Simulation summary

Within r2SCAN+rVV10 and r2SCAN, CsHoZnTe₃ (cesium holmium zinc telluride) [Cmcm, No. 63] is found to have a position of the strongest infrared absorption band of 105 cm-1, an infrared intensity IIR of the strongest IR-active phonon of 234 km/mol, a total infrared intensity of 781 km/mol and a maximum polar-mode LO frequency ωLO of 198 cm-1.
Within r2SCAN, Ba3SrCa2W2O12 [P1] is found to have a position of the strongest infrared absorption band of 571 cm-1, an infrared intensity IIR of the strongest IR-active phonon of 2671 km/mol, a total infrared intensity of 20722 km/mol and a maximum polar-mode LO frequency ωLO of 827 cm-1.
CoTi(PO₄)₂ [P1̄, No. 2] was studied in r2SCAN+U and HSE06, where its position of the strongest infrared absorption band equals 989 cm-1, its infrared intensity IIR of the strongest IR-active phonon equals 2376 km/mol, its total infrared intensity equals 12308 km/mol and its maximum polar-mode LO frequency ωLO equals 1300 cm-1.
Within r2SCAN and HSE06, Cu(PF₆)F [Imma, No. 74] is found to have a position of the strongest infrared absorption band of 732 cm-1, an infrared intensity IIR of the strongest IR-active phonon of 850 km/mol, a total infrared intensity of 2923 km/mol and a maximum polar-mode LO frequency ωLO of 990 cm-1.
Within r2SCAN, LaV₃O₉ (lanthanum vanadium oxide) [C222₁, No. 20] is found to have a position of the strongest infrared absorption band of 831 cm-1, an infrared intensity IIR of the strongest IR-active phonon of 2607 km/mol, a total infrared intensity of 14444 km/mol and a maximum polar-mode LO frequency ωLO of 1039 cm-1.
Within r2SCAN, TlLuS₂ (thallium lutetium sulfide) [R3̄m, No. 166] is found to have a position of the strongest infrared absorption band of 175 cm-1, an infrared intensity IIR of the strongest IR-active phonon of 1209 km/mol, a total infrared intensity of 1875 km/mol and a maximum polar-mode LO frequency ωLO of 289 cm-1.
SrZnMn(PO₄)₂ [P1̄, No. 2] was studied in r2SCAN+U and HSE06, where its position of the strongest infrared absorption band equals 1093 cm-1, its infrared intensity IIR of the strongest IR-active phonon equals 1096 km/mol, its total infrared intensity equals 7945 km/mol and its maximum polar-mode LO frequency ωLO equals 1184 cm-1.
Within r2SCAN, CaSiO₃ [P2₁/m, No. 11] is found to have a position of the strongest infrared absorption band of 894 cm-1, an infrared intensity IIR of the strongest IR-active phonon of 451 km/mol, a total infrared intensity of 3362 km/mol and a maximum polar-mode LO frequency ωLO of 1119 cm-1.
Zn₂InCr₃S₈ (zinc indium chromium sulfide) [R3̄m, No. 166] was studied in r2SCAN and HSE06, where its position of the strongest infrared absorption band equals 317 cm-1, its infrared intensity IIR of the strongest IR-active phonon equals 1803 km/mol, its total infrared intensity equals 4234 km/mol and its maximum polar-mode LO frequency ωLO equals 387 cm-1.
CaCuMgF₆ (calcium copper magnesium fluoride) [P3̄1c, No. 163] was studied in r2SCAN and HSE06, where its position of the strongest infrared absorption band equals 387 cm-1, its infrared intensity IIR of the strongest IR-active phonon equals 937 km/mol, its total infrared intensity equals 2249 km/mol and its maximum polar-mode LO frequency ωLO equals 558 cm-1.
nadorite (PbSbO₂Cl) was studied in r2SCAN, where its position of the strongest infrared absorption band equals 323 cm-1, its infrared intensity IIR of the strongest IR-active phonon equals 1096 km/mol, its total infrared intensity equals 3575 km/mol and its maximum polar-mode LO frequency ωLO equals 603 cm-1.
Within r2SCAN+U and HSE06, CeSiBO5 [P31] is found to have a position of the strongest infrared absorption band of 869 cm-1, an infrared intensity IIR of the strongest IR-active phonon of 1714 km/mol, a total infrared intensity of 7175 km/mol and a maximum polar-mode LO frequency ωLO of 1146 cm-1.
Ruddlesden-Popper Sr₂ZrO₄ [I4/mmm, No. 139] was studied in r2SCAN, where its position of the strongest infrared absorption band equals 593 cm-1, its infrared intensity IIR of the strongest IR-active phonon equals 2148 km/mol, its total infrared intensity equals 7372 km/mol and its maximum polar-mode LO frequency ωLO equals 738 cm-1.
Rb₂WCl₆ (rubidium tungsten chloride) [C2/m, No. 12] was studied in r2SCAN+U+rVV10 and HSE06, where its position of the strongest infrared absorption band equals 309 cm-1, its infrared intensity IIR of the strongest IR-active phonon equals 228 km/mol, its total infrared intensity equals 969 km/mol and its maximum polar-mode LO frequency ωLO equals 335 cm-1.
PbTm₂Se₄ (lead thulium selenide) [Pnma, No. 62] was studied in r2SCAN+rVV10 and r2SCAN, where its position of the strongest infrared absorption band equals 119 cm-1, its infrared intensity IIR of the strongest IR-active phonon equals 376 km/mol, its total infrared intensity equals 2169 km/mol and its maximum polar-mode LO frequency ωLO equals 224 cm-1.
Within r2SCAN+rVV10 and r2SCAN, Bi2Se3 [P-3m1] is found to have a position of the strongest infrared absorption band of 80 cm-1, an infrared intensity IIR of the strongest IR-active phonon of 1931 km/mol, a total infrared intensity of 2187 km/mol and a maximum polar-mode LO frequency ωLO of 182 cm-1.